Simulation summary

YSc2Al3 [P4/mmm] by DFT-r2SCAN -> abs. cross section per particle volume (small sphere in water, 400–700 nm) 13 μm²/μm³, abs. cross section per particle volume (small sphere in water, 700–1350 nm) 3.3 μm²/μm³